Formula, Symmetry, Case, Functional, Remark, Magnetization M [μB/atom]
Ti₆C₅O, P4/mmm, -, DFT (PBEsol), -, 0.00
MnIrBi₃, Cmmm, -, r2SCAN meta-GGA, -, 0.78
Na₂MgSn₂S₆, C2/m, -, r2SCAN+rVV10, -, 0.00
NbMn₄Rh₃, P6̄m2, -, r2SCAN meta-GGA, -, 0.86
HfCl₂, P6₃/mmc, -, r2SCAN+rVV10, -, 0.00
LaUAs2, P4/mmm, "(110) surface, 5.9 Å film", PBEsol+D3(BJ), -, 0.71
Fe3Ir8Ge, P-62m, -, r2SCAN meta-GGA, -, 0.00
FeC2N2S2, P-1, -, rVV10+SOC, -, 0.00
Er₂PtS, Cmcm, -, r2SCAN meta-GGA, 4f moments left out, 0.00
YNi₄Rh₂, I4/mmm, -, r2SCAN meta-GGA, -, 0.00
Pd16ZnSi15, Cm, -, r2SCAN meta-GGA, -, 0.00
YbOBr, P4/nmm, -, r2SCAN+rVV10, -, 0.33
MgMoCo, Pm, -, r2SCAN meta-GGA, the magnetic order is undecided, 0.60
La₃Ag₂, I4/mmm, -, r2SCAN meta-GGA, -, 0.00
Tl₂TiWO₆, Imma, -, HSE06 hybrid DFT, -, 0.00
VOF₂, P2, -, r2SCAN+U, -, 0.00
SrMo₂O₂(P₂O₇)₂, P2₁/c, -, r2SCAN+U, -, 0.00
Ta₂NbTe₆, P3̄1m, -, vdW-DF3-opt2, -, 0.00
Li₄LaBi₂, P4₂/mnm, -, r2SCAN meta-GGA, -, 0.11
YCr₂Ga₂C, P4/mmm, -, optB88-vdW+SOC, -, 0.42
RbNi(CN)₂Br, I4/mmm, -, r2SCAN meta-GGA, -, 0.00
BiMnSn₂Te₅, P2₁, -, r2SCAN+rVV10, -, 0.00
MnFe₇, Im3̄m, -, r2SCAN meta-GGA, -, 2.78
RbMnTc₂O₈, P3̄, -, r2SCAN meta-GGA, -, 0.33
MnPd₆Al, P4/mmm, -, r2SCAN meta-GGA, -, 0.57
Ca₂Co₃O₈, P6₃mc, -, r2SCAN+U, -, 0.23
FeRuPt4Ni4, P4mm, +1.5% biaxial strain in the (110) plane, HSE06 hybrid DFT, -, 0.95
InCrSbO₆, P4₂nm, -, r2SCAN+U, -, 0.22
UB₄, P4/mbm, -, RPBE, in its own antiferromagnetic order, 0.00
Ag₂FeSnS₄, Fmm2, -, PBEsol+SOC, -, 0.00
BaZnMnF₇, P2₁/c, -, r2SCAN+U, -, 0.40
Ba₂(O₂)F₆, P1̄, -, r2SCAN meta-GGA, -, 0.00